DFT results

According to strained cells' levels (r2SCAN, without spin-orbit coupling), Ag2AuGe5P6 [I-42m] (temperature: 900, bands: hse06, carriers: electrons, doping: 19) has a deformation potential constant E1 for electrons of 1.8 eV. According to strained cells' levels (r2SCAN, without spin-orbit coupling), CdZn4Te5 [P3m1] has a deformation potential constant E1 for electrons of 6.5 eV. At the strained cells' levels (r2SCAN, without spin-orbit coupling) level, Pb3Te2Se [P-3m1] (temperature: 900, bands: hse06, carriers: electrons, doping: 19) shows a deformation potential constant E1 for electrons of 3.3 eV. According to strained cells' levels (r2SCAN, without spin-orbit coupling), marcasite-type RuSb2 has a deformation potential constant E1 for electrons of 1.9 eV. At the strained cells' levels (r2SCAN, without spin-orbit coupling) level, Cu2AuTaTe4 [P-42m] (temperature: 900, bands: hse06, carriers: electrons, doping: 19) shows a deformation potential constant E1 for electrons of 1.9 eV. According to strained cells' levels (r2SCAN, without spin-orbit coupling), Ge3TeSe2 [P3m1] (temperature: 600, bands: hse06, carriers: electrons, doping: 19) has a deformation potential constant E1 for electrons of 2.9 eV.